* B1 CHf: r2SCAN mean linear CTE at 300 K 5.6 ppm/°C, mean coefficient of linear thermal expansion from 300 to 1000 K 6.6 ppm/°C, fully quasi-harmonic thermal expansion coefficient at 300 K 5.7 ppm/°C, Gruneisen constant at 300 K 1.61, thermal pressure coefficient at 300 K 4.0 MPa/K, ZPE-induced relative change in equilibrium volume 0.52 % of volume; vs observed: linear thermal expansion coefficient 6.6 10⁻⁶/K (fcc)
* FeIrNiTa (space group Pmmm): r2SCAN ρλ figure of merit along the worst transport axis 17.1 ×10⁻¹⁶ Ω m², current spin polarization -51 %
* InIrRuSc (space group Pmmm), 99Ru Mössbauer spectrum: r2SCAN Ru IS vs. Ru metal -0.54 mm/s, signed quadrupole coupling constant (QCC) of Ru 0.25 mm/s, electric field gradient V_zz at Ru 3.21 ×10²¹ V/m², ruthenium electric field gradient (EFG) asymmetry parameter 0.46
* CHf2InTi (space group P4/mmm): r2SCAN real part of the dielectric constant at a wavelength of 633 nm 15, imaginary part of the dielectric function at 633 nm 12